{"compound": "Pt7Sn", "space_group": "Fm-3m", "method": "PBEsol", "volume of the conventional unit cell (Z = 4) [Å³]": 497.4}
{"compound": "Al6Sb2PAs3", "space_group": "Cm", "method": "MACE-MPA-0 (machine-learned potential)", "volume of the conventional unit cell (Z = 2) [Å³]": 592.1}
{"compound": "Pb5S2Se2Te", "space_group": "I-4m2", "method": "PBEsol", "remark": "doubtful: it relaxed to a cell whose proportions differ from the given one's by over 8%", "volume of the conventional unit cell [Å³]": 646.8, "number of formula units Z": 2, "volume per atom [Å³]": 32.34}
{"compound": "CuAl2Se4", "space_group": "I-42m", "method": "PET-OMAD-S (machine-learned potential)", "volume of the conventional unit cell [Å³]": 315.0, "number of formula units Z": 2}